{"formula": "magnesium mercury zinc sulfide Mg₂HgZnS₄", "sg": "No. 121", "case": "Mn_Mg", "xc": "r2SCAN with HSE06 band edges", "trap depth Ec − Et (1+/2+) [eV]": 2.71, "trap depth Ec − Et (0/1+) [eV]": 2.26}
{"formula": "thortveitite-type Zn₂P₂O₇", "case": "N_O, site 2c at 0 0 0.5", "xc": "r2SCAN with HSE06 band edges", "trap depth Ec − Et (0/1+) [eV]": 5.77, "trap level Et − Ev (1-/0) [eV]": 1.83, "trap depth Ec − Et (1-/0) [eV]": 4.10}
{"formula": "Al17O21N3", "sg": "P1", "case": "C on N's site, site 1a at 0.48 0.24 0.51", "xc": "r2SCAN with HSE06 band edges", "trap depth Ec − Et (2+/3+) [eV]": 5.79, "trap level Et − Ev (1+/2+) [eV]": 1.24, "trap depth Ec − Et (1+/2+) [eV]": 4.63, "trap level Et − Ev (0/1+) [eV]": 1.42, "trap depth Ec − Et (0/1+) [eV]": 4.45}
{"formula": "B-type Sc2O3", "sg": "C2/m", "case": "Zr on Sc's site, site 4i at 0.14 0 0.49", "xc": "r2SCAN with HSE06 band edges", "remark": "further charges may be stable", "trap depth Ec − Et (0/1+) [eV]": 0.67}
{"formula": "potassium antimonide KSb", "sg": "No. 14", "case": "Ge_Sb, site 4e at 0.32 0.6 0.29", "xc": "DD-RSH-CAM", "trap depth Ec − Et (0/1+) [eV]": 0.99}
{"formula": "AgVO₃·H₂O", "sg": "No. 62", "case": "Va_O, site 4c at 0.45 0.25 0.84", "xc": "DD-RSH-CAM", "trap depth Ec − Et (1+/2+) [eV]": 3.96}
{"formula": "double perovskite Ba₂MgMoO₆", "case": "Va_Mg", "xc": "HSE06", "trap depth Ec − Et (3+/4+) [eV]": 2.44}
{"formula": "barium hafnium fluoride Ba₃HfF₁₀", "sg": "No. 63", "case": "O_F, site 8g at 0.16 0.6 0.25", "xc": "r2SCAN with HSE06 band edges", "trap depth Ec − Et (2+/3+) [eV]": 8.82, "trap level Et − Ev (1+/2+) [eV]": 1.31, "trap depth Ec − Et (1+/2+) [eV]": 7.64, "trap level Et − Ev (0/1+) [eV]": 2.13, "trap depth Ec − Et (0/1+) [eV]": 6.82}